Simulation summary

With r2SCAN+rVV10, we obtain for Immm V3B4(001) on Fm-3m CdF2(110) (remark: this method failed a lab check: work of separation) a work of separation of 2.55 J/m².
Calculations on Ca2Zn4GaSi3 in P-4m2 with r²SCAN yield a mean Bader basin volume (Ca) of 13.9 Å³, a mean Bader basin volume (Zn) of 16.3 Å³, a mean Bader basin volume (Ga) of 19.1 Å³ and a mean Bader basin volume (Si) of 22.6 Å³.